Simulation summary

1. Ag4La3Zn4 in Immm: r²SCAN maximum ρλ over the transport axes 22.9 ×10⁻¹⁶ Ω m², current spin polarisation P -4 %
2. Ca4Ga2Zn in R-3m: r²SCAN maximum ρλ over the transport axes 27.3 ×10⁻¹⁶ Ω m², current spin polarisation P -4 %